At the r2SCAN level, tetragonal Y$_2$IrPd in P4/mmm shows a reflectance at a wavelength of 450 nm of 35 %, a reflectance at a wavelength of 550 nm of 48 %, a reflectance at a wavelength of 633 nm of 57 % and a reflectance at a wavelength of 650 nm of 60 %. At the r2SCAN level, monoclinic Ag$_2$Au$_4$Sn$_3$ in C2/m shows a reflectance at a wavelength of 450 nm of 63 %, a reflectance at a wavelength of 550 nm of 65 %, a reflectance at a wavelength of 633 nm of 69 % and a reflectance at a wavelength of 650 nm of 70 %. According to r2SCAN, tetragonal ScZrPd$_2$ in P4/mmm has a reflectance at a wavelength of 450 nm of 28 %, a reflectance at a wavelength of 550 nm of 51 %, a reflectance at a wavelength of 633 nm of 68 % and a reflectance at a wavelength of 650 nm of 69 %. According to r2SCAN, rhombohedral Zr$_2$V$_3$W in R$\bar{3}$m has a reflectance at a wavelength of 450 nm of 61 %, a reflectance at a wavelength of 550 nm of 63 %, a reflectance at a wavelength of 633 nm of 61 % and a reflectance at a wavelength of 650 nm of 61 %.